We ran r²SCAN with spin–orbit coupling on Hg$_3$SbAsS$_3$ (space group P2$_1$/c) and found that its valence spin splitting is 0.00 meV, its valence spin splitting coefficient α is 0.00 eV Å, its conduction spin splitting is 0.00 meV and its conduction spin splitting coefficient α is 0.00 eV Å.

We ran r²SCAN with spin–orbit coupling on C2H9N5O7 (space group P-1) and found that its valence spin splitting is 0.00 meV, its valence spin splitting coefficient α is 0.00 eV Å, its conduction spin splitting is 0.00 meV and its conduction spin splitting coefficient α is 0.00 eV Å.

We ran r²SCAN with spin–orbit coupling on ordered Ba$_{0.8}$Sr$_{0.2}$S (space group Immm) and found that its valence spin splitting is 0.00 meV, its valence spin splitting coefficient α is 0.00 eV Å, its conduction spin splitting is 0.00 meV and its conduction spin splitting coefficient α is 0.00 eV Å.

We ran r²SCAN with spin–orbit coupling on RbHgF2 (space group Pm) and found that its valence spin splitting is 0.00 meV, its valence spin splitting coefficient α is 0.09 eV Å, its conduction spin splitting is 0.00 meV and its conduction spin splitting coefficient α is 0.09 eV Å.

We ran r²SCAN with spin–orbit coupling on KHgPS$_4$ (space group P2$_1$/m) and found that its valence spin splitting is 0.00 meV, its valence spin splitting coefficient α is 0.00 eV Å, its conduction spin splitting is 0.00 meV and its conduction spin splitting coefficient α is 0.00 eV Å.

We ran r²SCAN with spin–orbit coupling on C2H6CuISe (space group P21/c) and found that its valence spin splitting is 0.00 meV, its valence spin splitting coefficient α is 0.00 eV Å, its conduction spin splitting is 0.00 meV and its conduction spin splitting coefficient α is 0.00 eV Å.

When ThTa2O7 (space group C2/m) is calculated with r²SCAN with spin–orbit coupling, the valence spin splitting is 0.00 meV, the valence spin splitting coefficient α is 0.00 eV Å, the conduction spin splitting is 0.00 meV and the conduction spin splitting coefficient α is 0.00 eV Å.

We ran r²SCAN with spin–orbit coupling on K8I3Br4Cl (space group R-3m) and found that its valence spin splitting is 0.00 meV, its valence spin splitting coefficient α is 0.00 eV Å, its conduction spin splitting is 0.00 meV and its conduction spin splitting coefficient α is 0.00 eV Å.